At the DFT (r2SCAN) level, Ni3PtGa4 (R3) shows an electric field gradient Vzz at Ni of 0.67 ×10²¹ V/m², a ηQ(Ni) of 0.91, an unsigned quadrupole coupling constant (QCC) of Ni of 2.63 MHz and a highest zero-field quadrupole resonance frequency of the Ni nuclei of 1.48 MHz.
At the DFT (r2SCAN) level, NbO₂ (P2/c) shows a reflectance at 450 nm of 24 %, a reflectance at 550 nm of 23 %, a reflectance at 633 nm of 38 % and a reflectance at 650 nm of 41 %.
At the DFT (r2SCAN) level, Ti₂NbRh₃ (P4/mmm) shows a density of electronic states at εF of 1.03 per eV per atom.
According to BEEF-vdW, YHfPt₄Zn₂ (P6̄m2) has a formation energy of -0.9 eV per atom.